First-principles data

crystal; symmetry; functional; result
La2InAl5; #38; r2SCAN; volume of the unit cell (16 atoms) 372.0 Å³
Ca2Sc2O5; C2/m; PBEsol; "unit-cell volume 229.6 Å³; number of formula units Z 2"